Calculated properties

We ran r2SCAN meta-GGA on Li2CaSiO4 (I-42m) and found that its unit cell volume is 163.4 Å³ and its number of atoms in the cell is 16.